Crystal; Space group; System; Theory; Remark; Result
LaOCl(001)/MgGeP₂(001); -; -; r2SCAN+rVV10 with HSE06 band edges; -; "valence band offset of LaOCl with respect to MgGeP₂ -2.75 eV; conduction band offset of LaOCl with respect to MgGeP₂ 0.767 eV"
vertical HfSe₂/MoSSe heterostructure of monolayers; -; -; r2SCAN+rVV10 with HSE06 band edges; this method failed a lab check: barrier for holes; valence band offset of MoSSe with respect to HfSe₂ 0.267 eV
rhombohedral calcium cyanamide (CaCN₂); R3̄m; electron carriers; HSE06+SOC; -; "maximum PF/τ at 300 K with a Seebeck coefficient of at least 100 μV/K in magnitude 3.5 ×10¹⁰ W/(m K² s); maximum PF/τ at 600 K with a Seebeck coefficient of at least 100 μV/K in magnitude 9.7 ×10¹⁰ W/(m K² s)"
monoclinic Ni₂IrCu₂Zn₂; C2/m; -; r²SCAN; -; product of resistivity and electron mean free path along the least favourable axis 17.8 ×10⁻¹⁶ Ω m²